- MgHf2N3 in P-3m1: r2SCAN+rVV10 magnetic moment 0.00 μB/formula unit
- Ba2AgTaO5 in Cmcm: r2SCAN meta-GGA magnetic moment 0.00 μB/formula unit
- ZrVS2Se2 in Pm: PBE+D3(BJ) (remark: another spin order may be lower) magnetic moment 1.06 μB/formula unit
- Ni3GaP3 in Cm: r2SCAN+rVV10 magnetic moment 0.00 μB/formula unit
- Ce3Tl3Se2STe3 in Cm: r2SCAN meta-GGA (remark: doubtful: the cell isn't fully relaxed; another spin order may be lower) magnetic moment 3.0 μB/formula unit
- VSn2S3Se3 in P3m1: DFT-LDA (remark: another spin order may be lower) magnetic moment 1.04 μB/formula unit
- MnCrB2 in Amm2: HISS (remark: other calculations of this phase find no net moment) magnetic moment 3.39 μB/formula unit
- UCo in Pmma: r2SCAN meta-GGA magnetic moment 0.00 μB/formula unit
- Na3CoCl6 in R-3: r2SCAN+U magnetic moment 0.00 μB/formula unit
- Sc5Ti4N6 in P-1: r2SCAN meta-GGA magnetic moment 0.00 μB/formula unit
- Pt7Sb in Fm-3m: r2SCAN meta-GGA magnetic moment 0.00 μB/formula unit
- Fe3Rh in P4/mmm: r2SCAN meta-GGA magnetic moment 9.63 μB/formula unit